DFT-HSE06 run on In2V2O7 (No. 227) finished: volume of the conventional unit cell (88 atoms) = 943.4 Å³
DFT-PBEsol run on Ru2NiSn3 (No. 65) finished: volume of the conventional unit cell (Z = 2) = 221.4 Å³
PET-MAD-S 1.6 (machine-learned potential) run on TaSbO5 (No. 63) finished: volume of the conventional unit cell (Z = 4) = 506.8 Å³
PET-OMAD-S+D3(BJ) (machine-learned potential) run on K2TeBr4I2 (No. 12) finished: volume of the conventional unit cell = 596.1 Å³, number of atoms in the cell = 18